Simulation summary

Task: estimate the HSE06 hybrid DFT result for the (110) surface of BaLa2PtO5 (space group P4/mbm) (ending in La over half a plane of Ba2O2 and 2 O, from the bulk band edges) (remark: The ionisation energy lies outside the usual range, so it may be wrong).
Answer: surface ionization energy 2.2 eV